| Crystal | Space group | Functional | Result |
|---|---|---|---|
| SnSrC | No. 129 | rVV10 | conventional cell volume 141.9 Å³; number of formula units Z 2 |
| CoCuBi$_2$O$_6$ | No. 11 | r²SCAN+U+rVV10 | volume of the conventional unit cell (20 atoms) 263.0 Å³ |
| Ga$_2$IrRh | No. 123 | DFT-LDA | unit cell volume 53.16 Å³; number of formula units Z 1 |
| Ga$_2$Ru$_3$Ge$_3$ | No. 118 | r2SCAN meta-GGA | volume of the conventional unit cell (32 atoms) 474.6 Å³; volume per atom 14.83 Å³ |
| AuY$_8$Se$_4$S$_3$ | No. 166 | r2SCAN meta-GGA | unit cell volume (hexagonal axes) 1117 Å³; number of formula units Z 3 |
| YMn₂CmO₃Se₂ | #21 | HSE06 hybrid DFT | volume of the unit cell (36 atoms) 631.4 Å³ |
| Fe2Al9 | P21/c | r2SCAN meta-GGA | unit cell volume (22 atoms) 330.0 Å³ |
| AgCu$_3$Ni | No. 8 | PET-OMat-S (machine-learned potential) | unit cell volume 127.3 Å³; number of atoms in the cell 10; volume per atom 12.73 Å³ |
| C$_5$H$_6$N$_2$O$_5$ | No. 2 | PET-OMAD-S+D3(BJ) (machine-learned potential) | volume of the unit cell 327.6 Å³; number of atoms in the cell 36 |
| Al$_2$MgSe$_3$S | No. 8 | r²SCAN+D3(BJ)-ATM | unit cell volume (Z = 2) 336.7 Å³ |
| PbTiBa$_2$O$_6$ | No. 123 | DFT (PBE) | volume of the conventional unit cell (10 atoms) 146.8 Å³ |
| ZnSiN2 | P3m1 | PET-OMat-S (machine-learned potential) | cell volume (4 atoms) 43.12 Å³ |
| NaCu2As2 | I4/mmm | r²SCAN+rVV10 | conventional cell volume 170.1 Å³; number of formula units Z 2 |
| CaMgRhH6 | F-43m | r2SCAN meta-GGA | unit cell volume (Z = 4) 328.7 Å³ |
| Zn$_2$LiRbTe$_3$ | No. 40 | r2SCAN meta-GGA | cell volume 898.8 Å³; number of formula units Z 4 |
| SnAuCu$_4$ | No. 5 | HISS | unit cell volume (Z = 2) 173.9 Å³; volume per atom 14.49 Å³ |